formula	symmetry	functional	energy above the convex hull [meV per atom]	cohesive energy (E<sub>coh</sub>) [eV per atom]	DOS at E<sub>F</sub> [per eV per atom]	band-structure Sommerfeld coefficient γ<sub>band</sub> [mJ/(mol K²)]	D<sub>calc</sub> [g/cm3]
Pd<sub>6</sub>ZnAl	Cmmm, no. 65	r2SCAN meta-GGA	38	4.19	0.53	10.00	10.39